Calculations on P63/mmc MoTe2(0001) on P63mc InN(0001)A with r2SCAN+rVV10 yield a W_sep of 0.88 J m-2 and a shortest film–substrate distance of 1.99 angstrom.
With r²SCAN, we obtain for TaNi9Ga2 (P4/mmm, #123) an elastic shear modulus of 100 GPa, a modulus of elasticity in tension of 260 GPa, a Poisson's coefficient ν of 0.30, a mass per unit volume of 10.3 g/cm^3, a bulk modulus B of 216 GPa and an A^U of 0.72.
With MACE-MPA-0 (machine-learned potential), we obtain for LiMg2AlO4 (I-42m) a C44 of 85.47 GPa, a Poisson's ratio (Voigt–Reuss–Hill average) of 0.287, a longitudinal wave velocity of the polycrystalline aggregate of 7.978 km s⁻¹, a polycrystalline shear wave velocity of 4.359 km s⁻¹ and a θ_D^el of 642.5 K.
With r²SCAN, we obtain for La6CoPtAu2 (P2_1/c, #14) a first-neighbor distance r(La–Co) of 2.63 angstrom, a first-neighbor distance r(La–Pt) of 2.93 angstrom and a first-neighbor distance r(La–Au) of 3.09 angstrom.
Calculations on Y2Pd (Pnma, #62) with r²SCAN yield a mean atoms-in-molecules (AIM) charge on Y of 1.38 e and a mean atoms-in-molecules (AIM) charge on Pd of -2.77 e.
Calculations on GdSbO4 (P2/c, #13) with r²SCAN yield a K_0 of 132 GPa.
Calculations on electrons in SrZr2F10 (C2/c, #15) with HSE06 + spin-orbit coupling yield a (PF/τ)_max (300 K) of 6.7 ×10¹⁰ W/(m K² s), a (PF/τ)_max (600 K) of 12 ×10¹⁰ W/(m K² s) and a (PF/τ)_max (900 K) of 14 ×10¹⁰ W/(m K² s).
With PBEsol, we obtain for Ca4AsSbO (I4mm, #107) a wavenumber of the lowest-lying optical phonon at the Brillouin zone centre (negative if imaginary) of 87.61 1/cm.
Calculations on Cl on O's site in ScVO2(SeO3)2 (P21/c) (site 4e at 0.42 0.06 0.13) with r2SCAN with HSE06 band edges yield an emission linewidth at 300 K for electron capture by the +1 charge state of 0.60 eV.
With G0W0 with spin-orbit coupling, we obtain for Sc4HfSiO4(AsO4)4 (I4_1/a, #88) a calculated band gap E_g of 6.9 eV.
With r²SCAN, we obtain for CdHgMg4S2Te3Se (Cm, #8) (1/1 superlattice) a harmonic mean of the directional hole effective masses of 0.322 m₀.
With r²SCAN, we obtain for Hf2AuP (R-3m) a Drude plasma frequency of 3.33 eV, an rms Fermi velocity ⟨v_F²⟩^(1/2) of 4.77 ×10⁵ m/s, an interconnect figure of merit ρλ of 21.9 ×10⁻¹⁶ Ω m², a plasma frequency along the direction where it is lowest of 2.91 eV, a highest plasma frequency ω_p in any direction of 3.52 eV and a best-axis ρλ of 19.9 ×10⁻¹⁶ Ω m².
With r2SCAN+rVV10, we obtain for FrNa2PS4 (I-42m, #121) a mean atomic volume of 27 A^3/atom.
With r²SCAN, we obtain for NaLi2Ru6O12 (P-6, #174) a magnetization M of 0.0 Bohr magnetons per atom.
With r2SCAN+rVV10, we obtain for PtAuTe4 (C2/m, #12) a ratio of the second-largest to the largest principal plasma energy of 0.89, a fraction of incident solar radiation absorbed by a flat surface of 28 %, a daylight transmittance at a film thickness of 10 nm of 21 %, a localized surface plasmon resonance quality factor −ε_1/ε_2 at 633 nm of 0.91, a R at 633 nm of 76 % and a polarization-dependent reflectance difference (633 nm) of 4 points.
With MS-B86bl, we obtain for MnFe2Si (Fm-3m, #225) (remark: doubtful: the run may have ended in a false, metastable or unconverged electronic or spin state) a D(E) averaged from about 0.2 eV below to about 0.2 eV above E_F of 0.981 states/eV per atom, a mean Fermi velocity ⟨v_F⟩ of 1.337 10⁵ m/s and a highest spin magnetic moment among all atomic sites of 2.631 Bohr magnetons.